* NaPrPtSn (space group F4̄3m): r²SCAN unit cell volume 344.8 Å³, number of formula units Z 4
* LaAl6 (space group Pm-3m): GGA-PBEsol cell volume (Z = 1) 218.6 Å³
* Ir₄Ni₂AlIn₅ (space group I4/mmm): vdW-DF-cx conventional cell volume (24 atoms) 381.4 Å³, volume per atom 15.89 Å³
* Mg₂Zn₃S₄Se (space group Cm): GGA-PBEsol cell volume V 422.5 Å³, number of atoms in the cell 20
* RbInO₂ (space group R3m): MACE-MPA-0 (machine-learned potential) unit cell volume (hexagonal axes) 196.4 Å³, number of atoms in the cell 12
* TaW2MoN4 (space group P-6m2): GGA-PBEsol unit-cell volume (8 atoms) 80.63 Å³
* Ta4PdCu (space group P4/mmm): LAK unit cell volume 103.4 Å³, number of atoms in the cell 6
* PaSbO₄ (space group I4₁/amd): r²SCAN conventional cell volume 316.6 Å³, number of formula units Z 4, volume per atom 13.19 Å³